DFT-r2SCAN run on TaFe3 [P-4m2] finished: unit cell volume = 157.4 Å³, number of formula units Z = 3
DFT-r2SCAN run on CuCdAlS3 [C2221] finished: unit cell volume (24 atoms) = 491.8 Å³
DFT-HSE06 run on Sn5GeSi4 [Imm2] finished: unit cell volume (20 atoms) = 546.2 Å³
DFT-PBEsol run on Mo2PtAg [Pmm2] finished: unit cell volume = 60.96 Å³, number of atoms in the cell = 4, volume per atom = 15.24 Å³
DFT-r2SCAN run on orthorhombic manganese titanium oxide MnTi2O6 [#65] finished: unit cell volume = 360.7 Å³, number of formula units Z = 4
DFT-r2SCAN run on orthorhombic La-Mg-Co-Pt compound La2Mg4CoPt [#38] finished: unit cell volume = 374.7 Å³, number of atoms in the cell = 16, volume per atom = 23.42 Å³
DFT-r2SCAN run on trigonal Na4SeS3 [#156] finished: unit cell volume = 182.3 Å³, number of formula units Z = 1
HSEsol run on rhombohedral In5NP2As2 [#160] finished: unit cell volume (hexagonal axes) = 717.2 Å³, number of atoms in the cell = 30, volume per atom = 23.91 Å³
r²SCAN+rVV10 run on monoclinic AlHF2 [#15] finished: unit cell volume (Z = 4) = 158.7 Å³
PET-MAD-S 1.6 (machine-learned potential) run on Ca2ZnSi [Amm2] finished: unit cell volume = 201.0 Å³, number of formula units Z = 2, volume per atom = 25.13 Å³
DFT-r2SCAN run on rhombohedral lithium hexafluoroantimonate(V) [#148] finished: unit cell volume (hexagonal axes) = 303.7 Å³, number of formula units Z = 3, volume per atom = 12.65 Å³
DFT-PBEsol run on monoclinic barium gold bismuth selenide BaAuBiSe3 [#11] finished: unit cell volume = 334.5 Å³, number of formula units Z = 2, volume per atom = 27.87 Å³
DFT-HSE06 run on monoclinic Ba3Sr2CaPd3Ag3 [#5] finished: unit cell volume = 753.7 Å³, number of formula units Z = 2
rMS-RPBEl run on trigonal Pd-Zn compound Pd2Zn3 [#164] finished: unit cell volume (5 atoms) = 79.74 Å³
DFT-HSE06 run on NbVRu2 [P4/mmm] finished: unit cell volume = 57.57 Å³, number of formula units Z = 1, volume per atom = 14.39 Å³
r²SCAN+rVV10 run on triclinic C14H11CrNO2 [#2] finished: unit cell volume = 551.0 Å³, number of formula units Z = 2
DFT-r2SCAN run on Ruddlesden–Popper Cs3Cd2Cl7 finished: unit cell volume = 763.7 Å³, number of formula units Z = 2
MACE-MPA-0 (machine-learned potential) run on orthorhombic mercury zinc selenide HgZnSe2 [#26] finished: unit cell volume = 216.6 Å³, number of formula units Z = 2, volume per atom = 27.08 Å³
DFT-PBEsol run on orthorhombic In2B3As2Sb3 [#44] finished: unit cell volume (20 atoms) = 431.3 Å³
DFT-r2SCAN run on monoclinic Cs-In-Sn compound Cs5InSn3 [#11] finished: unit cell volume (Z = 2) = 923.6 Å³
BEEF-vdW run on monoclinic gallium aluminum antimonide Ga2Al3Sb5 [#5] finished: unit cell volume (20 atoms) = 611.0 Å³
DFT-PBEsol run on monoclinic Cs2ThCl4I2 [#12] finished: unit cell volume = 686.1 Å³, number of atoms in the cell = 18, volume per atom = 38.12 Å³
r²SCAN+rVV10 run on trigonal calcium peroxide [#152] finished: unit cell volume (9 atoms) = 113.2 Å³
PET-OMat-S (machine-learned potential) run on tetragonal Fe-Co-Ni compound Fe4Co4Ni5 [#87] finished: unit cell volume = 288.8 Å³, number of formula units Z = 2, volume per atom = 11.11 Å³
SevenNet-l3i5 (machine-learned potential) run on CsAgO2 [Cmcm] finished: unit cell volume (16 atoms) = 402.1 Å³
DFT-r2SCAN run on trigonal yttrium aluminum silicide YAl2Si2 [#164] finished: unit cell volume (Z = 1) = 100.1 Å³, volume per atom = 20.02 Å³
DFT-PBEsol run on GaCr12N6 [R-3] finished: unit cell volume (hexagonal axes, Z = 3) = 539.8 Å³
DFT-r2SCAN run on orthorhombic Ca-Mg-Al compound CaMg6Al [#38] finished: unit cell volume = 381.0 Å³, number of formula units Z = 2
DFT-r2SCAN run on trigonal BaPbBi4NiTiSi12O36 [#143] finished: unit cell volume = 741.4 Å³, number of atoms in the cell = 56, volume per atom = 13.24 Å³
HSEsol run on cubic niobium telluride Nb3Te [#223] finished: unit cell volume (8 atoms) = 140.6 Å³
DFT-PBEsol run on tetragonal strontium iridium germanide SrIrGe3 [#107] finished: unit cell volume = 199.1 Å³, number of formula units Z = 2
PET-MAD-S 1.6 (machine-learned potential) run on orthorhombic Ti-W compound TiW2 [#69] finished: unit cell volume = 193.0 Å³, number of atoms in the cell = 12